DFT results

Calculations on NbSeO5 (P1) with r²SCAN yield a refractive index for light polarized at θ = 79° from z and φ = −77° from x of 1.871, a refractive index for light polarized at θ = 65° from z and φ = −172° from x of 2.027 and a refractive index for light polarized at θ = 27° from z and φ = 35° from x of 2.220.